{"compound": "Pt2Rh2V3Ti", "space_group": "Fmmm, no. 69", "method": "GAM", "unit cell volume (Z = 4) [Å³]": 459.1}
{"compound": "Pb4SSe2Te", "space_group": "Pmm2, no. 25", "method": "rev-vdW-DF2", "cell volume [Å³]": 251.8, "number of atoms in the cell": 8}
{"compound": "W2SSeTe2", "space_group": "P3m1", "method": "r²SCAN+D3(BJ)", "volume of the conventional unit cell [Å³]": 133.1, "number of formula units Z": 1}
{"compound": "Mn2LuSi2", "space_group": "I4/mmm, no. 139", "method": "DFT (r2SCAN)", "cell volume [Å³]": 152.6, "number of formula units Z": 2}
{"compound": "LuZn3PAs2", "space_group": "P-6m2", "method": "DFT (LDA)", "cell volume V [Å³]": 165.4, "number of formula units Z": 1}
{"compound": "NiCo", "space_group": "P63/mmc, no. 194", "method": "DFT (PBE)", "conventional cell volume (Z = 2) [Å³]": 43.60}
{"compound": "L12 Cu3Al", "space_group": "Pm-3m", "method": "DFT (r2SCAN)", "volume of the conventional unit cell (4 atoms) [Å³]": 48.39}
{"compound": "Pt5CoFe2", "space_group": "P4/mmm, no. 123", "method": "PET-OMat-S (machine-learned potential)", "cell volume V [Å³]": 114.6, "number of formula units Z": 1}
{"compound": "BiIrZr6Sb", "space_group": "P-62m, no. 189", "method": "DFT (r2SCAN)", "cell volume (Z = 2) [Å³]": 400.8, "volume per atom [Å³]": 22.27}
{"compound": "NiCaC2", "space_group": "Amm2, no. 38", "method": "DFT (r2SCAN)", "unit cell volume [Å³]": 99.60, "number of atoms in the cell": 8}
{"compound": "Na6Si2O7", "space_group": "P2/c", "method": "DFT (PBEsol)", "unit-cell volume [Å³]": 397.9, "number of formula units Z": 2}
{"compound": "InAlY2N4", "space_group": "Pmm2, no. 25", "method": "PET-OMAD-S (machine-learned potential)", "cell volume V [Å³]": 99.59, "number of atoms in the cell": 8, "volume per atom [Å³]": 12.45}
{"compound": "α-MoCl3", "method": "BEEF-vdW", "cell volume (Z = 4) [Å³]": 390.7}
{"compound": "Re3TlSe5", "space_group": "P-1, no. 2", "method": "r²SCAN+rVV10", "cell volume (Z = 2) [Å³]": 416.5, "volume per atom [Å³]": 23.14}
{"compound": "LaZn4Ga3", "space_group": "P4/mmm", "method": "DFT (r2SCAN)", "conventional cell volume [Å³]": 148.1, "number of atoms in the cell": 8}
{"compound": "ZnAl2GeN4", "space_group": "I-42m", "method": "BEEF-vdW", "unit cell volume (16 atoms) [Å³]": 179.7}
{"compound": "Pd6Fe2LiGe4", "space_group": "P6/mmm, no. 191", "method": "DFT (r2SCAN)", "cell volume V [Å³]": 207.3, "number of atoms in the cell": 13}
{"compound": "Ga2AlLa3Sr3Si3", "space_group": "C2, no. 5", "method": "DFT (PBEsol)", "cell volume [Å³]": 651.3, "number of formula units Z": 2, "volume per atom [Å³]": 27.14}
{"compound": "MnFe2Co", "space_group": "P4mm", "method": "DFT (PBEsol)", "volume of the unit cell [Å³]": 43.53, "number of formula units Z": 1}
{"compound": "RuAsSe", "space_group": "P-1", "method": "r²SCAN+rVV10", "unit cell volume [Å³]": 210.8, "number of formula units Z": 4}
{"compound": "tetragonal SiS2", "space_group": "I-42d, no. 122", "method": "r²SCAN+rVV10", "volume of the unit cell [Å³]": 260.4, "number of formula units Z": 4}
{"compound": "Mn3Fe6CoNi5", "space_group": "Cm", "method": "MEAM (force field)", "unit-cell volume [Å³]": 348.5, "number of atoms in the cell": 30}
{"compound": "WTa11", "space_group": "Cmmm, no. 65", "method": "DFT (r2SCAN)", "unit cell volume (24 atoms) [Å³]": 429.5}
{"compound": "CeLi8O6", "space_group": "R-3, no. 148", "method": "DFT (r2SCAN)", "cell volume V (hexagonal axes, Z = 3) [Å³]": 434.2, "volume per atom [Å³]": 9.650}
{"compound": "Ag2CdGeTe4", "space_group": "I-4", "method": "r²SCAN+rVV10", "unit cell volume [Å³]": 506.7, "number of formula units Z": 2}
{"compound": "diamond cubic Si", "space_group": "Fd-3m, no. 227", "method": "DFT (PBEsol)", "cell volume V [Å³]": 160.6, "number of atoms in the cell": 8, "volume per atom [Å³]": 20.08}
{"compound": "In4Ag3", "space_group": "I4/mmm, no. 139", "method": "PET-OMat-S (machine-learned potential)", "unit cell volume [Å³]": 307.8, "number of atoms in the cell": 14}
{"compound": "RuTe2", "space_group": "Pa-3, no. 205", "method": "LAK", "cell volume [Å³]": 283.1, "number of atoms in the cell": 12}
{"compound": "SiSe2", "space_group": "P-3m1", "method": "HSE06+D3", "cell volume [Å³]": 60.42, "number of atoms in the cell": 3, "volume per atom [Å³]": 20.14}
{"compound": "SnAuCo", "space_group": "I4/mmm, no. 139", "method": "AM05", "volume of the conventional unit cell [Å³]": 199.8, "number of atoms in the cell": 12}
{"compound": "Ge2ZnO2Cl2", "space_group": "C2/m, no. 12", "method": "rev-vdW-DF2", "conventional cell volume (14 atoms) [Å³]": 245.8}
{"compound": "MoLiS2", "space_group": "P-1, no. 2", "method": "r²SCAN+rVV10", "unit cell volume (16 atoms) [Å³]": 243.7}